First-principles data

MoAsP in Pca21, +2% biaxial strain in the (001) plane by HSE06 -> density of states within about 0.4 eV of the Fermi energy 0.150 states/eV per atom, strain-induced change in total energy 13.98 meV/atom, half-trace of the in-plane stress tensor (compression negative) 6.945 GPa
monoclinic Ga2Ba3Sb4 in C2/m by r2SCAN + spin-orbit coupling (remark: The undoped crystal's own electrons and holes change the coefficient by 10 μV/K or more up to 10²⁰ per cm³ at 300 K, up to 10²¹ at 600 K and up to 10²¹ at 900 K, and the second set's often at heavier doping and lower temperature too. Those values, of which some even have their sign reversed, hang on the overlap, and on giving electrons and holes the same relaxation time. r2SCAN can close a real gap. HSE06 gives these bands no gap) -> thermoelectric power of the undoped crystal at room temperature -7 μV/K, thermoelectric power of the undoped crystal at 600 K 0 μV/K, thermoelectric power of the undoped crystal at 900 K 2 μV/K
trigonal Mn2PbCs3Cl9 in P-3m1 by r2SCAN+U+rVV10 -> in-plane (ab) hole effective mass 1.2 m_0, mh* (∥ c) 9.1 m_0
Bi2Sn2Te5 in P-3m1 by the RPA on parting layers (on PBEsol's orbitals, with r2SCAN+rVV10's spacing and relaxation) -> exfoliation energy per unit area at the RPA level 16.3 meV/Å^2
α-quartz silica, V(O)–Hf(Si) by r2SCAN -> metastable (0/+1) charge transition level above the VBM 1.78 eV
cubic cesium hexachlorogermanate in Fm-3m, V(Cs) by r2SCAN+rVV10 with HSE06 band edges -> no-phonon line energy for electron trapping by the defect in charge state 0 1.89 eV, lattice relaxation energy for electron capture by the 0 charge state 1.46 eV, mean phonon energy Eph for capture of an electron by the 0 charge state 30 meV, lower-bound estimate of the Huang–Rhys parameter S for electron trapping in charge state 0 48.5, classical activation energy for non-radiative electron capture by a centre of charge 0 0.03 eV
monoclinic La2B3C2 in P2/m by r2SCAN -> interband imaginary permittivity ε″ at 0.5 eV 25, interband imaginary permittivity ε″ at 0.75 eV 23, interband imaginary permittivity ε″ at 1 eV 24, interband imaginary permittivity ε″ at 1.25 eV 19, interband imaginary permittivity ε″ at 1.5 eV 16, interband imaginary permittivity ε″ at 2 eV 13
tetragonal Ga2Rh4CoCr in P4/mmm by r2SCAN -> cell volume per atom 13.3 A^3/atom
YPd2Bi in Pmmn by r2SCAN -> average Bader volume of Y 14.8 Å3, average Bader volume of Pd 20.9 Å3, average Bader volume of Bi 25.2 Å3
monoclinic C6H5CuN4O2S in P21/c by HSE06 -> theoretical Eg 2.13 eV
orthorhombic Ir5MnZr6 in Cmmm by r2SCAN -> Zr-site μ_spin magnitude (incl. SOC) 0.13 Bohr magnetons, Mn-site μ_spin magnitude (incl. SOC) 3.25 Bohr magnetons
tetragonal ZnCu2O4 in I41/a by r2SCAN -> energy above the hull (EAH) 79 meV/atom, cohesive energy per atom 3.80 eV atom⁻¹, crystallographic density Dx 5.97 g/cm3
(10-10)-oriented trigonal GaCo2Ge2 surface in P-3m1, terminated by a half-occupied layer of Ga, with CoGe beneath by r2SCAN -> Δz of surface Ga (positive away from the slab center) -0.06 angstrom
rhombohedral ScY3O6 in R3 by r2SCAN -> bulk modulus 155 GPa
double perovskite SmSr2SbO6, V(O), 4e Wyckoff site, (x, y, z) = (0.18, 0.03, 0.27) by r2SCAN with HSE06 band edges (remark: further charges may be stable) -> no-phonon line energy for electron trapping by the defect in charge state +2 2.83 eV, lattice relaxation energy for electron capture by the +2 charge state 1.40 eV, mean phonon energy Eph for capture of an electron by the +2 charge state 46 meV, lower-bound estimate of the Huang–Rhys parameter S for electron trapping in charge state +2 30.4, classical activation energy for non-radiative electron capture by a centre of charge +2 0.36 eV, photoluminescence peak energy for radiative recombination of a conduction-band electron with the defect in charge state +2 1.43 eV
Sc4AuC2P in P-6m2 by HSE06 -> theoretical energy gap including spin-orbit interaction 0.00 eV
(114)-oriented tetragonal silver dichloride surface in I41/amd by r2SCAN+rVV10 -> work function φ 6.93 eV
orthorhombic CuRhCoTi in Pmmm by r2SCAN -> Co–Cu nearest-neighbor distance 2.58 angstrom, Ti–Rh nearest-neighbor distance 2.58 angstrom
tetragonal ZnCa4Ba in P4/mmm by r2SCAN -> CIE 1976 lightness 84, a* value 0.00, CIELAB b* 11, C*ab 11
melt-quenched amorphous TeO2, Mo(Te), site-to-site average by HSE06 (remark: this method failed its lab check; a learned potential made the glass) -> (0/+2) charge transition level above the VBM 2.28 eV, (0/+2) charge transition level below the CBM 1.64 eV, (−1/+1) charge transition level above the VBM 2.48 eV, (−1/+1) charge transition level below the CBM 1.44 eV, (−1/+2) charge transition level above the VBM 2.41 eV, (−1/+2) charge transition level below the CBM 1.51 eV
hexagonal Zn6Au4Y in P-6m2 by r2SCAN -> real part of the relative permittivity at 633 nm -17, imaginary part of the dielectric function at 633 nm 19
monoclinic CdCu2GeTe2Se2 in C2 by r2SCAN + spin-orbit coupling (remark: The undoped crystal's own electrons and holes change the coefficient by 10 μV/K or more up to 10¹⁸ per cm³ at 300 K, up to 10¹⁹ at 600 K and up to 10²⁰ at 900 K, and the second set's often at heavier doping and lower temperature too. Those values, of which some even have their sign reversed, hang on the gap, and on giving electrons and holes the same relaxation time. r2SCAN usually makes a gap too narrow. HSE06 gives these bands a gap of 0.69 eV) -> intrinsic thermopower along the third most conductive direction at room temperature -216 μV/K, intrinsic thermopower along the third most conductive direction at 600 K -150 μV/K, intrinsic thermopower along the third most conductive direction at 900 K -46 μV/K
In2AlAs3 in I-4m2, neutral Al vacancy, Al-rich by r2SCAN+rVV10 -> formation energy before geometry optimization 4.56 eV
monoclinic Rh5FrS8 in C2/m by r2SCAN -> me* 1.60 m_0
V2MnFe in Fm-3m by r2SCAN -> V-3d N(EF) per eV per V atom 0.41, Mn-3d N(EF) per eV per Mn atom 0.22, Fe-3d N(EF) per eV per Fe atom 0.17
bilayer with AlOCl on top of SbI3 by r2SCAN+rVV10 with HSE06 band edges -> conduction-band offset (AlOCl minus SbI3) 2.63 eV
melt-quenched amorphous Al–Hf–O–N (20.9 at.% Al, 16.4 at.% Hf, 59.5 at.% O and 3.1 at.% N) by r2SCAN+rVV10 (remark: a learned potential made the glass) -> dens. 6.485 g/cm3, modulus of elasticity in tension 156.450 GPa, average cation coordination 5.348, mean bond length ⟨d⟩ 1.968 angstrom, formation energy E_f -3.336 eV atom⁻¹
orthorhombic InTe3 in Cmcm by r2SCAN+rVV10 -> density of states at the Fermi energy including spin-orbit interaction 0.36 per eV per atom
Sr2VF6 in P21/c by r2SCAN+U -> conduction-band effective mass at 7° from the a axis 0.52 m_0, conduction-band effective mass normal to that direction 0.55 m_0
trigonal PdLaSbO6 in P312, Si(Sb) by r2SCAN with HSE06 band edges (remark: further charges may be stable) -> (−1/0) charge transition level above the VBM 1.24 eV, (−1/0) charge transition level below the CBM 2.31 eV
tetradymite-type Hf2PTe2 in R-3m by r2SCAN+D4 -> cell volume per atom 25.0 A^3/atom
triclinic TaSbO4 in P-1 by r2SCAN -> crystallographic density Dx 7.33 g/cm3, energy above the convex hull of competing phases 46 meV/atom, cohesive energy per atom 5.99 eV atom⁻¹ [experiment: TaSbO4 (stibiotantalite, Pna21): density = 7.53 g/cm³ (calculated from X-ray cell)]